Co2Ni3Pt5Cu6 (space group P1, triclinic)
functional: EAM (force field)
volume of the unit cell (16 atoms): 194.1 Å³